[SevenNet-l3i5 (machine-learned potential)] AgTlMnTe2 (F222): unit cell volume (Z = 4) = 597.0 Å³
[PBE+U] Na5FeGe2O8 (C2): unit cell volume (32 atoms) = 479.4 Å³
[PET-MAD-S 1.6 (machine-learned potential)] Al4 Cu1 Rh1 (R-3m): unit cell volume (hexagonal axes, 18 atoms) = 294.3 Å³
[WC] As2 In3 N1 (Imm2): unit cell volume = 284.7 Å³, number of formula units Z = 2, volume per atom = 23.73 Å³
[r2SCAN+rVV10] Ge1 P1 Rh2 Sr1 (I4mm): unit cell volume (Z = 2) = 181.3 Å³
[r2SCAN] Hf4Co7Sn4 (P-43m): unit cell volume (Z = 1) = 236.8 Å³
[HSE06] Cu2 Ge1 La6 Se14 Si1 (P3): unit cell volume = 615.9 Å³, number of formula units Z = 1, volume per atom = 25.66 Å³
[PW91] ordered Hf0.25Zr0.75O2 (P-4m2): unit cell volume (12 atoms) = 136.5 Å³, volume per atom = 11.37 Å³
[r2SCAN+rVV10] Au3 Mn2 Sb3 (P4/mmm): unit cell volume = 164.6 Å³, number of formula units Z = 1
[MACE-MPA-0 (machine-learned potential)] Ga1 Hg1 Se1 (P-6m2): unit cell volume = 189.0 Å³, number of atoms in the cell = 6, volume per atom = 31.49 Å³
[PET-MAD-S 1.6 (machine-learned potential)] Al1 As1 B1 N1 (R3m): unit cell volume (hexagonal axes, Z = 3) = 148.6 Å³
[PBEsol] Co5 Mg1 (P-62m): unit cell volume (6 atoms) = 67.57 Å³, volume per atom = 11.26 Å³
[r2SCAN] Ga2 In1 N2 Sb1 (P1): unit cell volume = 103.8 Å³, number of formula units Z = 1
[HSE06] Ag1 La3 O6 (P2/m): unit cell volume (Z = 1) = 154.2 Å³
[HSE06] Mo4 Sc1 Ta1 (F-43m): unit cell volume = 413.9 Å³, number of formula units Z = 4
[r2SCAN+rVV10] C2 Cl1 P1 Ta4 (P-3m1): unit cell volume (Z = 2) = 230.4 Å³
[GAM] SnGe6Pb (R3m): unit cell volume (hexagonal axes) = 708.4 Å³, number of atoms in the cell = 24
[r2SCAN] In9 Rh4 Y11 (Cmmm): unit cell volume = 1165 Å³, number of formula units Z = 2
[EAM (force field)] B2 CoFe (Pm-3m): unit cell volume = 22.75 Å³, number of formula units Z = 1
[PET-OMat-S (machine-learned potential)] C1 Mo1 Sc1 (P3m1): unit cell volume = 132.2 Å³, number of formula units Z = 3
[PBEsol] Al2 C1 Ce2 Ru2 (C2/m): unit cell volume (14 atoms) = 255.2 Å³, volume per atom = 18.23 Å³
[r2SCAN] Pb3 S2 Se4 Sn3 (C2): unit cell volume = 667.4 Å³, number of atoms in the cell = 24
[CHGNet 0.3.0 (machine-learned potential)] Fe1 Hf2 Na1 O6 (Amm2) (remark: not the ground state): unit cell volume = 280.1 Å³, number of atoms in the cell = 20
[PBEsol] Al1 B2 N3 (Imm2): unit cell volume (Z = 2) = 87.00 Å³
[r2SCAN] Ag12 Al2 Mg5 (C2/m): unit cell volume = 681.0 Å³, number of atoms in the cell = 38
[r2SCAN+rVV10] Ag1 Ge1 In1 Se4 (I-4): unit cell volume (14 atoms) = 363.3 Å³
[r2SCAN] Ga2AlP3 (I-4m2): unit cell volume (Z = 2) = 244.3 Å³
[r2SCAN+rVV10] Hf4 In1 Se7 Ta12 (P4mm): unit cell volume = 463.7 Å³, number of formula units Z = 1
[vdW-DF3-opt2] Cu1 Mn1 Zr6 (Cmmm): unit cell volume (Z = 2) = 310.3 Å³
[HSE06] Ca1 Hf1 La2 O6 (R3): unit cell volume (hexagonal axes, 30 atoms) = 447.3 Å³
[MACE-MPA-0 (machine-learned potential)] As1 La1 N1 Ni2 (Cmcm): unit cell volume = 291.9 Å³, number of atoms in the cell = 20, volume per atom = 14.59 Å³
[r2SCAN+rVV10] Ir1 La6 S2 Se3 (C2/m): unit cell volume (24 atoms) = 650.4 Å³